Calculated properties

Calculations on positive charge carriers (holes) in CoHfAs in Pnma, No. 62 with r²SCAN + SOC (remark: The undoped crystal's own electrons and holes change the coefficient by 10 μV/K or more up to 10²¹ per cm³ at 300 K, up to 10²¹ at 600 K and up to 10²¹ at 900 K, and the second set's often at heavier doping and lower temperature too. Those values, of which some even have their sign reversed, hang on the overlap, and on giving electrons and holes the same relaxation time. r2SCAN can close a real gap. HSE06 gives these bands no gap) yield a peak thermoelectric power factor per relaxation time at 300 K of 9.0 ×10¹⁰ W/(m K² s), a peak thermoelectric power factor per relaxation time at 600 K of 4.9 ×10¹⁰ W/(m K² s) and a peak thermoelectric power factor per relaxation time at 900 K of 0.77 ×10¹⁰ W/(m K² s).
Calculations on Ga₇In₅ in P1, No. 1 with DFT-r2SCAN yield a density of states at the Fermi energy of 0.35 per eV per atom.
Calculations on CoP in Pnma, No. 62 with revPBE yield a spin moment of cobalt of 0.00 μ_B.
With r²SCAN+rVV10, we obtain for OsN₅H₁₂OCl₃ in I4mm, No. 107 a mass per unit volume of 2.92 g/cm^3.
With r²SCAN+rVV10, we obtain for C15H14N2O3 in C2/c a mean atomic volume of 9.3 Å³/atom.
Calculations on O on N's site in Sr3BN3 in P4/mmm (site 1c at 0.5 0.5 0, in the growth that favours it most) with r²SCAN with HSE06 band edges (remark: further charges may be stable) yield a formation energy E_f of the defect with charge +1 for a Fermi level at the top of the valence band of -1.06 eV.
With DFT-HSE06, we obtain for a (0001)-oriented Zn₃Au₂ surface in P3̄m1, No. 164 (slab thickness = 10.6 Å) (remark: doubtful) a vacuum work function of 4.31 eV.
With DFT-HSE06, we obtain for Pt2Cu3Al3 in P-62m a calculated electronic band gap of 0.00 eV.
With DFT-r2SCAN, we obtain for a vacancy on the O site in a-Sr₂₀Ti₂₀O₆₀ (arithmetic mean over sites) (remark: the same calculation in HSE06 failed its lab check; a learned potential made the glass) a (+/2+) thermodynamic transition level above the valence band edge of 3.01 eV, a (0/+) thermodynamic transition level above the valence band edge of 3.25 eV and a (0/2+) thermodynamic transition level above the valence band edge of 3.13 eV.
With r²SCAN with HSE06 band edges, we obtain for Ni on Cu's site in Cu2HgSiS4 in Pmn21 a zero-phonon line energy E_ZPL for capture of a hole by the defect with charge 0 of 0.86 eV, a relaxation energy for hole capture in charge state 0 of 0.12 eV, a vertical emission energy for radiative hole capture by the 0 state of 0.73 eV and a free-to-bound emission linewidth at 300 K (hole capture in charge state 0) of 0.19 eV.
Calculations on WYN₃ in Ama2, No. 40 with DFT (LDA) (remark: doubtful: it includes the strain energy of another functional's geometry) yield a formation enthalpy of -1.31 eV/atom.
With r²SCAN with HSE06 band edges, we obtain for the diyttrium carbide/3C-SiC(110) interface (remark: this method failed its lab check) a Schottky barrier Φn of 1.00 eV and a Schottky barrier Φp of 1.23 eV.